Calculated properties

## ZnCuLa2 in P4/mmm, no. 123
r2SCAN results
ω_p: 4.43 eV
r.m.s. Fermi speed: 4.08 ×10⁵ m/s
ρ_0 × λ: 13.0 ×10⁻¹⁶ Ω m²
minimum unscreened plasma frequency: 4.28 eV
highest plasma frequency ω_p in any direction: 4.50 eV
ρλ along the most favorable axis: 12.2 ×10⁻¹⁶ Ω m²

## ordered LaInO2I1.5Br0.5 in I4mm, no. 107
optB88-vdW results
theoretical lowest direct band-gap energy E_dir: 0.346 eV

## YCu3S3 in R-3
r2SCAN shifted to the HSE06 gap results
refractive index at 589 nm (E ⊥ c): 3.05
refractive index at 589 nm for light polarized along c: 3.28

## AmO2 in Fm-3m
r2SCAN results
distance between the nearest americium and oxygen atoms: 2.33 angstrom

## Hg4Te3S in P-4m2
r2SCAN+rVV10 results
principal component of the electric field gradient at the sulfur site: -4.85 ×10²¹ V/m²
EFG asymmetry parameter η at the S site: 0.00
magnitude of C_Q(S): 8.14 MHz
highest-frequency S NQR line: 4.07 MHz

## InNi2Nd2 in P4/mbm, no. 127
r2SCAN results
E_f: -0.44 eV atom⁻¹

## o-hafnium dioxide in Pca2_1, no. 29, tungsten dopant on a hafnium site
r2SCAN with HSE06 band edges results
remark: further charges may be stable
(-3/-4) charge transition level above the VBM: 5.24 eV
(-3/-4) charge transition level below the CBM: 0.85 eV

## SrNa4Sb2 in R-3m, no. 166
HSE06+D3 results
net magnetic moment μ: 0.00 μB/atom

## amorphous Ga0.76Zn0.24O1.38
r2SCAN+rVV10 results
remark: a learned potential made the glass; this method failed its lab check; its conductivities tend to be low
κ_AF at 100 K: 0.472 W/(m·K)
κ_AF at 150 K: 0.617 W/(m·K)
κ_AF at 200 K: 0.712 W/(m·K)
κ_AF at 250 K: 0.777 W/(m·K)
κ_AF at 400 K: 0.879 W/(m·K)
κ_AF at 500 K: 0.911 W/(m·K)

## ordered Ga0.75Al1.25O3 in C2/c, no. 15
HSE06 results
net magnetic moment μ: 0.00 μB/atom

## PaAgSe3 in C2/m, no. 12
r2SCAN+rVV10 results
average volume per atom: 26.8 Å3/atom

## Sr2TiO9P2 in Cc, no. 9, aluminum dopant on a titanium site, defect formation energy minimized over growth conditions
r2SCAN with HSE06 band edges results
remark: further charges may be stable
formation energy (charge +1, Fermi level at VBM): 1.26 eV
formation energy (charge -1, Fermi level at VBM): 2.51 eV

## SrGeF6 (strontium hexafluorogermanate) in Fm-3m, no. 225, biaxial ε_∥ = -1.2%, (111) plane
r2SCAN results
theoretical bandgap energy: 7.31 eV

## ScHf2N in P6_3/mmc, no. 194, same cell size and shape as Hf2InN
PBEsol results
minimum optical phonon frequency ω_min at the Γ point (imaginary modes negative): 40.55 1/cm

## PtAuZn2 in Cmmm
r2SCAN results
ω_p: 7.13 eV
r.m.s. Fermi speed: 10.6 ×10⁵ m/s
ρ_0 × λ: 11.4 ×10⁻¹⁶ Ω m²
minimum unscreened plasma frequency: 6.00 eV
highest plasma frequency ω_p in any direction: 8.57 eV
ρλ along the most favorable axis: 8.32 ×10⁻¹⁶ Ω m²

## YRbF4 in Cmcm, no. 63
r2SCAN results
valence-band separation E_v1 − E_v2: 0.00 eV

## Pb2Sr7B2N4 in P4/nmm, no. 129
r2SCAN+rVV10 results
E_f: -0.96 eV atom⁻¹

## ZnGa2SnO6 in P-3m1
rVV10 results
remark: without LO-TO splitting
highest-frequency Γ mode without LO–TO splitting: 712 1/cm

## SrTiSiO5 in C2/c, F on O's site, site 4e at 0 0.06 0.25
r2SCAN with HSE06 band edges results
remark: further charges may be stable; Its formation energy is below zero at every Fermi level, so either the crystal takes up this defect in bulk, or a competing phase that would limit it isn't listed
ZPL (h⁺ capture at q = 0): 3.70 eV
lattice relaxation energy for hole capture by the 0 charge state: 1.03 eV
average phonon energy ⟨ħω⟩ for hole trapping at a defect of charge 0: 89 meV
lower bound on the Huang–Rhys factor S for hole capture in charge state 0: 11.5
classical hole capture barrier from the configuration coordinate diagram (initial charge 0): 1.74 eV
luminescence band maximum for radiative capture of a hole by the defect with charge 0: 2.67 eV

## Fe10LuSi2 in Immm, no. 71
r2SCAN results
density: 7.93 g/cm³
ΔE vs. competing phases: 23 meV/atom
cohesive energy E_c: 4.83 eV atom⁻¹
D(E_F): 0.56 per eV per atom

## Rb2AuCuSe2 in C2/m, on the lattice of Cs2AuCuSe2
r2SCAN results
remark: without LO-TO splitting
highest-frequency Γ mode without LO–TO splitting: 300 1/cm

## CdB5O7F3 in Cmc21
HSE06 results
theoretical bandgap energy: 6.59 eV

## Zr2N2S (0001) (P6_3/mmc)/Zn2SnO4 (101) (Imma) [spinel (111)]
r2SCAN+rVV10 results
work per unit area to separate the interface into two free surfaces: 1.50 J/m^2
smallest cross-interface atomic separation: 1.87 angstrom
interface dipole: 1.57 eV

## BaAgCs2Br5 in Cmc2_1, no. 36
r2SCAN+rVV10 results
energy above hull (E_hull): 41 meV/atom
cohesive energy E_c: 3.42 eV atom⁻¹
density: 4.41 g/cm³

## Au2AgMg3 in P-3m1, no. 164
r2SCAN results
ω_p: 7.76 eV
r.m.s. Fermi speed: 12.5 ×10⁵ m/s
ρ_0 × λ: 10.5 ×10⁻¹⁶ Ω m²
minimum unscreened plasma frequency: 7.48 eV
highest plasma frequency ω_p in any direction: 7.90 eV
ρλ along the most favorable axis: 10.1 ×10⁻¹⁶ Ω m²

## chalcopyrite SnBeAs2 in I-42d, no. 122
r2SCAN results
specific isochoric heat capacity c_v at T = 298 K: 0.314 J g⁻¹ K⁻¹

## Ag5CaSbO6 in P-31c, no. 163
r2SCAN results
bulk/shear modulus ratio: 4.34
longitudinal wave speed c_L: 4.56 km/s
S-wave velocity V_S: 1.91 km/s
average speed of sound: 2.16 km/s
Debye temperature θ_D: 265 K
minimum lattice thermal conductivity: 0.79 W/(m·K)

## CaSr2O3 in C2/m, no. 12
r2SCAN+rVV10 results
average volume per atom: 15.8 Å3/atom

## ordered Ba0.5Sr0.5TiO3 (100) in P4/mmm, no. 123, Ti2O4 termination above BaSrO2, from the bulk band edges
r2SCAN results
surface ionization energy: 6.85 eV

## Bi2CmO4At in P4/mmm, no. 123
r2SCAN shifted to the HSE06 gap results
theoretical onset–gap separation (E_onset − E_gap): 1.16 eV
threshold energy for direct absorption of 10 per micrometer: 3.55 eV
direct optical absorption coefficient α at λ = 589 nm: 0.0079 per μm
maximum theoretical PV efficiency for a 0.5-micrometer-thick absorber (direct absorption only): 6.5 %

## BaIrB in Cmce
r2SCAN results
magnitude of C_Q(B): 1.93 MHz
highest-frequency B NQR line: 1.11 MHz

## Ag3SeF2 in Immm, (011) surface, ending in half a plane of Ag over F
r2SCAN results
electron work function: 5.47 eV